DFT results

- tetragonal CaNiSb2 (P4/nmm): r2SCAN+rVV10 unit cell volume (Z = 2) 183.9 Å³
- tetragonal Cu2ZnSnS4 (I-4): DFT (PBEsol) unit cell volume 311.1 Å³, number of formula units Z 2